DFT results

With r²SCAN+rVV10, we obtain for tetragonal B1 Mn1 Y1 [P4/nmm, no. 129] (remark: metallic, and in good metals electrons carry most of the heat) a K/μ of 1.46, a longitudinal acoustic velocity of 5.43 km s⁻¹, a transverse wave speed c_T of 3.25 km s⁻¹, a v_m of 3.60 km s⁻¹, a Debye temperature (Θ_D) of 420 K and a κ_ph,min of 1.0 W m⁻¹ K⁻¹.